P-3m1 MgCl2(0001) on P3121 Te(10-10) was studied in r²SCAN+rVV10 with HSE06 band edges, where its hole barrier from MgCl2 into Te equals -4.27 eV and its electron barrier from Te into MgCl2 equals 2.32 eV.